Crystal & Space group & Theory & Remark & Result \\
\hline
cubic perovskite CaTiO$_3$ & - & SCAN & - & unit-cell volume 56.85 Å³; number of formula units Z 1; volume per atom 11.37 Å³ \\
ZrNbCN & R3m, no. 160 & DFT-PBEsol & - & cell volume (hexagonal axes, Z = 3) 137.0 Å³ \\
H$_8$P$_2$ClF & F$\bar{4}$3m, no. 216 & vdW-DF3-opt1 & - & cell volume V (48 atoms) 509.0 Å³ \\
AlB2-type TaB2 & P6/mmm & DFT-PBE & - & volume of the conventional unit cell (Z = 1) 27.66 Å³ \\
VNb$_2$C$_2$ & R$\bar{3}$m, no. 166 & MACE-MPA-0 (machine-learned potential) & - & unit-cell volume (hexagonal axes, 15 atoms) 182.1 Å³ \\
La$_2$YMgTe$_5$ & Cmc2$_1$, no. 36 & r2SCAN+rVV10 & - & unit cell volume (Z = 4) 1136 Å³; volume per atom 31.55 Å³ \\
PbHg(SCN)$_4$ & I222, no. 23 & DFT-r2SCAN & - & volume of the unit cell (28 atoms) 592.2 Å³ \\
ScMgPd$_4$Ga$_2$ & R$\bar{3}$m, no. 166 & DFT-r2SCAN & - & volume of the conventional unit cell (hexagonal axes, Z = 3) 370.1 Å³ \\
TaV$_5$Rh$_2$ & P$\bar{4}$m2, no. 115 & SCAN & - & conventional cell volume 110.6 Å³; number of formula units Z 1 \\
PrRhBr & P$\bar{3}$m1, no. 164 & r2SCAN+rVV10 & - & unit cell volume (6 atoms) 167.3 Å³ \\
C15 TaCo$_2$ & - & optB86b-vdW & - & unit cell volume (24 atoms) 297.6 Å³; volume per atom 12.40 Å³ \\
Sc$_2$AgZn & P4/mmm, no. 123 & PET-MAD-S 1.6 (machine-learned potential) & - & unit cell volume (Z = 1) 77.50 Å³ \\
Sc$_6$TcBi$_2$ & P$\bar{6}$2m, no. 189 & DFT-r2SCAN & - & unit cell volume (Z = 1) 210.2 Å³ \\
CsRbCd$_2$Sb$_2$ & P4mm, no. 99 & MACE-MPA-0 (machine-learned potential) & - & cell volume 223.9 Å³; number of atoms in the cell 6; volume per atom 37.31 Å³ \\
VMn2Ga & P4/mmm & DFT-PBEsol & doubtful & unit cell volume 47.41 Å³; number of formula units Z 1 \\
LaLuNb$_2$O$_8$ & Cm, no. 8 & DFT-PBEsol & - & cell volume (Z = 2) 316.4 Å³ \\